Task: estimate the DFT (PBEsol) result for Ta3WO8 (C2/m).
Answer: cell volume V (Z = 2) 275.4 Å³

Task: estimate the DFT (r2SCAN) result for CdHg2In3Sb3Te3 (Cm).
Answer: cell volume V 848.9 Å³, number of atoms in the cell 24 and volume per atom 35.37 Å³

Q: What does DFT (PBEsol) give for CaInMg (P4/nmm, No. 129)?
A: The cell volume V is 163.0 Å³, the number of atoms in the cell is 6 and the volume per atom is 27.16 Å³.

Q: What does DFT (r2SCAN) give for Hf2N2Zr (R-3m, No. 166)?
A: The cell volume V (hexagonal axes, Z = 3) is 210.8 Å³.

Task: estimate the MACE-MPA-0 (machine-learned potential) result for Al3GaO6 (Pm, No. 6).
Answer: cell volume V 96.88 Å³ and number of formula units Z 1

Q: What does DFT (PBE) give for HfTi2Ta2N5 (R3m)?
A: The cell volume V (hexagonal axes) is 315.4 Å³ and the number of formula units Z is 3.

Task: estimate the DFT (PBE) result for HfO2 (P42/nmc).
Answer: cell volume V 66.25 Å³ and number of formula units Z 2

Q: What does DFT (PBEsol) give for Br3Cs2F6Rb (C2/m, No. 12)?
A: The cell volume V (Z = 2) is 707.3 Å³ and the volume per atom is 29.47 Å³.

Q: What does DFT (PBE) give for AsIn3Se2Te (Pmm2, No. 25)?
A: The cell volume V (Z = 1) is 229.0 Å³.

Task: estimate the DFT-LDA result for NiPtAl2 (Fm-3m).
Answer: cell volume V (16 atoms) 205.0 Å³

Q: What does rev-vdW-DF2 give for FMgPPb (P4/nmm, No. 129)?
A: The cell volume V is 158.1 Å³, the number of formula units Z is 2 and the volume per atom is 19.76 Å³.

Task: estimate the DFT (PBE) result for cubic germanium monosulfide (Fm-3m, No. 225).
Answer: cell volume V 160.4 Å³ and number of atoms in the cell 8

Task: estimate the OFR2 result for GeNiSiY6 (P-6, No. 174).
Answer: cell volume V (Z = 1) 218.2 Å³

Task: estimate the rMS-RPBEl result for SSc2 (P63mc, No. 186).
Answer: cell volume V 127.1 Å³, number of formula units Z 2 and volume per atom 21.18 Å³

Q: What does r2SCAN+rVV10 give for AlAu2CuTe4 (I-42m, No. 121)?
A: The cell volume V is 450.6 Å³ and the number of atoms in the cell is 16.

Task: estimate the rVV10 result for antifluorite rubidium monoxide.
Answer: cell volume V (Z = 4) 313.7 Å³ and volume per atom 26.14 Å³

Q: What does hybrid DFT (HSE06) give for LiScSe4Zn2 (I-42m, No. 121)?
A: The cell volume V (Z = 2) is 393.4 Å³.

Q: What does SCAN+rVV10 give for ScSiTe3 (P-31m)?
A: The cell volume V is 306.4 Å³ and the number of atoms in the cell is 10.

Task: estimate the SevenNet-l3i5+D3(BJ) (machine-learned potential) result for Hf4Se10Zr (P-3m1, No. 164).
Answer: cell volume V 368.1 Å³ and number of formula units Z 1

Q: What does DFT (r2SCAN) give for Ag7Pt5 (Pm, No. 6)?
A: The cell volume V (12 atoms) is 195.1 Å³.

Task: estimate the rev-vdW-DF2 result for SnSe (I4/mmm).
Answer: cell volume V (4 atoms) 108.9 Å³

Q: What does DFT (r2SCAN) give for AlO3Rb3 (C2/m, No. 12)?
A: The cell volume V is 544.3 Å³, the number of atoms in the cell is 28 and the volume per atom is 19.44 Å³.

Q: What does SevenNet-l3i5 (machine-learned potential) give for Al2LuO6Y (P-3m1, No. 164)?
A: The cell volume V is 117.5 Å³ and the number of formula units Z is 1.

Task: estimate the r2SCAN+D3(BJ) result for C6HCl2N3O6 (C2).
Answer: cell volume V 480.9 Å³ and number of formula units Z 2